* Ni2SbTe in P-6m2: r2SCAN share of the positive part of the expansion at 300 K that modes with a negative Grüneisen parameter cancel, by r2SCAN 0.00 %, mean linear thermal expansion at 300 K in the full quasi-harmonic approximation by r2SCAN 15.9 10⁻⁶/K
* YAl in Pm-3m: r2SCAN share of the positive part of the expansion at 300 K that modes with a negative Grüneisen parameter cancel, by r2SCAN 0.00 %, mean linear thermal expansion at 300 K in the full quasi-harmonic approximation by r2SCAN 13.3 10⁻⁶/K
* CdAl2S4 in Imma: r2SCAN share of the positive part of the expansion at 300 K that modes with a negative Grüneisen parameter cancel, by r2SCAN 15 %
* Bi2Cs4Mg in No. 14: r2SCAN share of the positive part of the expansion at 300 K that modes with a negative Grüneisen parameter cancel, by r2SCAN 0.00 %